- trigonal Ac3MnRe2N8 [P-3m1]: DFT (r2SCAN) energy above the ground-state hull 1 meV per atom, E_coh 5.78 eV atom⁻¹, electronic DOS g(EF) 0.17 per eV per atom, band-structure Sommerfeld coefficient γ_band 5.6 mJ/(mol K²), density 9.40 g/cm^3, ΔEf with SOC -0.967 eV atom⁻¹
- orthorhombic WMoO4 [Cmmm]: PBEsol+DMFT electronic specific-heat coefficient γ 5.316 mJ/(mol K²)